{"formula": "monoclinic CH5O3P", "sg": "P21/c", "xc": "r2SCAN+rVV10", "electron band mass [m_0]": 0.55}
{"formula": "monoclinic VTa3Zn6O16", "sg": "Cm", "xc": "GGA-PBEsol", "remark": "doubtful", "electron band mass [m_0]": 6.63}
{"formula": "orthorhombic InSbSe3", "sg": "Cmc21", "case": "2D sheet, layer count 2", "xc": "TM", "electron band mass [m_0]": 0.31}
{"formula": "monoclinic GaIn2NaCl4", "sg": "P2/m", "xc": "LDA", "electron band mass [m_0]": 0.23}